{"compound": "orthorhombic HoAsS", "space_group": "#62", "method": "DFT (r2SCAN)", "energy above the convex hull [meV atom⁻¹]": 0.0, "density of states at the Fermi level [per eV per atom]": 0.007, "bare Sommerfeld coefficient [mJ/(mol K²)]": 0.051, "ρ [g/cc]": 7.38}
{"compound": "orthorhombic Hf3Ni2Si3", "space_group": "#63", "method": "a learned potential, harmonic, on a structure that the potential relaxed and DFT didn't", "MLIP ratio of the top to the bottom of the first phonon gap (1 if gapless)": 1.35, "zero-point vibrational energy (ZPVE) from a machine-learning interatomic potential [meV atom⁻¹]": 41.3, "S_vib (298 K, MLIP) [J/(mol K)]": 226.4}
{"compound": "cubic Cs2PoI6", "space_group": "#225", "method": "r2SCAN+rVV10", "phonon contribution to the entropy (T = 50 K) [J/(mol K)]": 170.1, "phonon contribution to the entropy (T = 100 K) [J/(mol K)]": 301.5, "phonon contribution to the entropy (T = 200 K) [J/(mol K)]": 450.0, "phonon contribution to the entropy (T = 298 K) [J/(mol K)]": 538.2, "phonon contribution to the entropy (T = 600 K) [J/(mol K)]": 694.8, "phonon contribution to the entropy (T = 1000 K) [J/(mol K)]": 809.1}
{"compound": "wurtzite GaN", "method": "DFT (r2SCAN)", "Cv (T = 50 K) [J/(mol K)]": 3.6, "Cv (T = 100 K) [J/(mol K)]": 12.8, "Cv (T = 200 K) [J/(mol K)]": 26.2, "Cv (T = 298 K) [J/(mol K)]": 35.0, "Cv (T = 600 K) [J/(mol K)]": 45.0, "Cv (T = 1000 K) [J/(mol K)]": 48.0, "experimental value": "heat capacity 35.2 J/(mol K)"}